At the r2SCAN level, orthorhombic La₂Ga₂Si [#63] shows an E_form of -0.81 eV atom⁻¹.